We ran r2SCAN+rVV10 on zinc sulfide (111)A (F4̄3m)/lanthanum oxide (0001) (P3̄m1) and found that its work per unit area to separate the interface into two free surfaces is 1.25 J m⁻², its minimum atom–atom distance between film and substrate is 2.03 Å and its dipole-induced potential shift at the interface is 1.07 eV.

When cobalt monosilicide (111) (P2₁3)/silver thiophosphate (110) (Pmn2₁) is calculated with r2SCAN+rVV10 (remark: this method failed a lab check: work of separation), the work per unit area to separate the interface into two free surfaces is 1.87 J m⁻².

We ran r2SCAN+rVV10 on SiGe(110) (F4̄3m)/silicon(110) (Fd3̄m) and found that its work per unit area to separate the interface into two free surfaces is 3.48 J m⁻², its minimum atom–atom distance between film and substrate is 2.35 Å and its dipole-induced potential shift at the interface is 0.0670 eV.

We ran r2SCAN+rVV10 on vanadium nitride (100) (Fm3̄m)/HoTl(100) (Pm3̄m) and found that its work per unit area to separate the interface into two free surfaces is 2.76 J m⁻², its minimum atom–atom distance between film and substrate is 2.24 Å and its contact potential difference Φ(VN) − Φ(HoTl) is 0.122 eV.

We ran r2SCAN+rVV10 on MgPd(110) (Pm3̄m)/zinc selenide (110) (F4̄3m) (remark: this method failed a lab check: work of separation) and found that its work per unit area to separate the interface into two free surfaces is 1.16 J m⁻².

We ran r2SCAN+rVV10 on the ZrSe₃ homobilayer (remark: this method failed a lab check: work of separation) and found that its energy per unit area required to separate the layers is 0.325 J m⁻².

We ran r2SCAN+rVV10 on P4/nmm PbBrF(001) on P4/nmm ThOTe(001) and found that its work per unit area to separate the interface into two free surfaces is 0.420 J m⁻², its minimum atom–atom distance between film and substrate is 3.62 Å and its dipole-induced potential shift at the interface is 0.0952 eV.

When bismuth oxyselenide (103) (I4/mmm)/GST124(0001) (R3̄m) is calculated with r2SCAN+rVV10, the work per unit area to separate the interface into two free surfaces is 0.379 J m⁻² and the minimum atom–atom distance between film and substrate is 3.17 Å.

When Ru₅Si₃(010) (Pbam)/hafnium nitride (100) (Fm3̄m) is calculated with r2SCAN+rVV10, the work per unit area to separate the interface into two free surfaces is 3.35 J m⁻², the minimum atom–atom distance between film and substrate is 2.07 Å and the contact potential difference Φ(Ru₅Si₃) − Φ(HfN) is 2.55 eV.

When indium phosphide (100) (F4̄3m)/molybdenum ditelluride (0001) (P6₃/mmc) is calculated with r2SCAN+rVV10, the work per unit area to separate the interface into two free surfaces is 0.33 J m⁻², the minimum atom–atom distance between film and substrate is 3.16 Å and the dipole-induced potential shift at the interface is 0.36 eV.

We ran r2SCAN+rVV10 on Ir₃Si(101) (I4/mcm)/ruthenium dioxide (101) (P4₂/mnm) and found that its work per unit area to separate the interface into two free surfaces is 2.66 J m⁻², its minimum atom–atom distance between film and substrate is 1.69 Å and its contact potential difference Φ(Ir₃Si) − Φ(RuO₂) is -0.156 eV.

When Cu₃Sn(021) (Pmmn)/Na₃OCl(100) (Pm3̄m) is calculated with r2SCAN+rVV10 (remark: this method failed a lab check: work of separation), the work per unit area to separate the interface into two free surfaces is 1.08 J m⁻².